## LaGa₂ (101̄2) on ThO₂ (110), coincidence cell 2
r²SCAN+rVV10 results
remark: this method failed a lab check: work of separation
ideal work of separation (W_sep): 1.26 J/m²

## In₄Se₃ (100) on GeSb₂Te₄ (0001)
r²SCAN+rVV10 results
ideal work of separation (W_sep): 0.43 J/m²
smallest cross-interface atomic separation: 2.91 Å

## F-43m AlSb(110) on P2/c GdTaO4(010)
r²SCAN+rVV10 results
ideal work of separation (W_sep): 0.42 J/m²
smallest cross-interface atomic separation: 1.84 Å
potential step due to the interface dipole: 0.95 eV

## YAg (110) on cubic La₂O₃ (110)
r²SCAN+rVV10 results
remark: this method failed a lab check: work of separation
ideal work of separation (W_sep): 1.55 J/m²

## BaZrO₃ (110) on PtS (101)
r²SCAN+rVV10 results
ideal work of separation (W_sep): 0.886 J/m²
smallest cross-interface atomic separation: 1.64 Å
potential step due to the interface dipole: -1.83 eV

## Pd (111) on a LaOBr (001) (matlockite structure) substrate
r²SCAN+rVV10 results
remark: this method failed a lab check: a work of adhesion's change between two substrates
separation work: 0.710 J/m²
work of adhesion (capped at twice the metal surface energy): 0.705 J/m²
Young contact angle θY: 129 deg

## TaN (101̄0) [P6̄m2] on In₂O₃ (110)
r²SCAN+rVV10 results
remark: this method failed a lab check: work of separation
ideal work of separation (W_sep): 1.40 J/m²

## Pm-3m RuAl(110) on Fddd InOF(101)
r²SCAN+rVV10 results
remark: this method failed a lab check: work of separation
ideal work of separation (W_sep): 1.95 J/m²

## YCu₅ (101̄0) on HoS (100)
r²SCAN+rVV10 results
ideal work of separation (W_sep): 1.77 J/m²
smallest cross-interface atomic separation: 2.35 Å
contact potential difference: 1.93 eV

## GeSb₂Te₄ (0001) on Ba₂ZnSb₂ (010)
r²SCAN+rVV10 results
ideal work of separation (W_sep): 0.50 J/m²
smallest cross-interface atomic separation: 3.49 Å

## ZrSiO₄ (110) on LiRhO₂ (101̄4)
r²SCAN+rVV10 results
ideal work of separation (W_sep): 1.04 J/m²
smallest cross-interface atomic separation: 2.02 Å
potential step due to the interface dipole: 0.83 eV

## Ir (100) on ZrIr₃ (100), coincidence cell 2
r²SCAN+rVV10 results
ideal work of separation (W_sep): 7.11 J/m²
smallest cross-interface atomic separation: 2.80 Å
contact potential difference: 0.916 eV